First-principles data

1. Cs2SnAs2 (space group Ibam), temperature: 300: Boltzmann equation in the hybrid HSE06 average lattice thermal conductivity at 300 K from the Boltzmann transport equation (HSE06) 0.65 W/m·K, phonon thermal conductivity κph in the direction where it is lowest, from the Boltzmann equation with HSE06 at 300 K 0.29 W/m·K, κph anisotropy ratio (max/min, 300 K, HSE06-BTE) 4.37, average phonon linewidth-to-frequency ratio at 300 K from the Boltzmann transport equation with HSE06 4.56 %, coherence fraction κC/κL at 300 K (HSE06, BTE) 10.75 %
2. GaSbS4 (space group #10), temperature: 300: Boltzmann equation in the hybrid HSE06+D3 average lattice thermal conductivity at 300 K from the Boltzmann transport equation (HSE06) 7.20 W/m·K, phonon thermal conductivity κph in the direction where it is lowest, from the Boltzmann equation with HSE06 at 300 K 2.89 W/m·K, κph anisotropy ratio (max/min, 300 K, HSE06-BTE) 3.48, average phonon linewidth-to-frequency ratio at 300 K from the Boltzmann transport equation with HSE06 2.58 %, coherence fraction κC/κL at 300 K (HSE06, BTE) 2.51 %
3. K3InSb2 (space group Ibam), temperature: 300: Boltzmann equation in the hybrid HSE06 average lattice thermal conductivity at 300 K from the Boltzmann transport equation (HSE06) 0.51 W/m·K, phonon thermal conductivity κph in the direction where it is lowest, from the Boltzmann equation with HSE06 at 300 K 0.42 W/m·K, κph anisotropy ratio (max/min, 300 K, HSE06-BTE) 1.35, average phonon linewidth-to-frequency ratio at 300 K from the Boltzmann transport equation with HSE06 5.64 %, coherence fraction κC/κL at 300 K (HSE06, BTE) 25.66 %
4. Mg3Se2S (space group Cc), temperature: 300: Boltzmann equation in the hybrid HSE06 average lattice thermal conductivity at 300 K from the Boltzmann transport equation (HSE06) 12.32 W/m·K, phonon thermal conductivity κph in the direction where it is lowest, from the Boltzmann equation with HSE06 at 300 K 11.07 W/m·K, κph anisotropy ratio (max/min, 300 K, HSE06-BTE) 1.22, average phonon linewidth-to-frequency ratio at 300 K from the Boltzmann transport equation with HSE06 0.78 %